At the BEEF-vdW, on RPBE's structures level, the (0001) surface of Pt13Te23 [P31m] (slab: large) (remark: relaxed again to a c axis 9% longer than its try's) shows an adsorption energy of OH by BEEF-vdW of 0.56 eV, an adsorption energy of OOH by BEEF-vdW of 3.55 eV and an adsorption energy of OH less that of OOH by BEEF-vdW of -2.99 eV.